{"compound": "Sc₄SeS₅", "space_group": "C2/m", "method": "DFT-r2SCAN", "optical dielectric constant": 7.32, "ε_ionic": 11.7, "refraction index": 2.71, "linear birefringence": 0.285, "optical reflectivity at photon energies below E_g": 0.212, "electronic contribution to the polarizability [Å³ per formula unit]": 35.9}
{"compound": "Ba2SnPbO6", "space_group": "C2/m", "system": "-2% uniaxial strain along [100]", "method": "DFT-r2SCAN", "theoretical energy band gap [eV]": 0.72}
{"compound": "K₂LaP₂S₇", "space_group": "P2₁/c", "method": "r²SCAN+rVV10", "energy above hull (E_hull) [meV per atom]": 0.0, "E_coh [eV per atom]": 4.15, "crystal density [g/cm3]": 2.74}
{"compound": "Ba₃Sb₂O", "space_group": "Pbam", "system": "Ba-site vacancy, 4g site at (0.03, 0.17, 0), under growth conditions most favorable to the defect", "method": "r²SCAN+rVV10 with HSE06 band edges", "remark": "further charges may be stable", "E_form at the VBM (q = -2) [eV]": 2.29}
{"compound": "Mn₂(SO₄)(OH)₂", "space_group": "C2/c", "method": "r²SCAN+U", "occupation n_2p per O atom": 5.0, "occupied O 2p band center relative to the valence band maximum [eV]": -4.34}
{"compound": "Ba₂LuHfHO₅", "space_group": "P4/mmm", "method": "DFT-r2SCAN", "modulus of rigidity [GPa]": 85, "elastic modulus (E) [GPa]": 211}
{"compound": "TlHg₂UF₆", "space_group": "Fm3̄m", "method": "r²SCAN+U", "mean Tl Bader volume [Å3]": 31.9, "mean Hg Bader volume [Å3]": 44.2, "mean U Bader volume [Å3]": 15.3, "mean F Bader volume [Å3]": 17.0}
{"compound": "NaLa₂NbO₆", "space_group": "R3", "system": "Ce incorporated on the La sublattice (site 2 of 2), site fraction 1/6", "method": "DFT-PBEsol", "lattice constant a [Å]": 5.824, "c-axis lattice parameter [Å]": 14.31, "avg. dopant–NN distance (6 neighbors) [Å]": 2.383, "volume change per atom [%]": -0.124}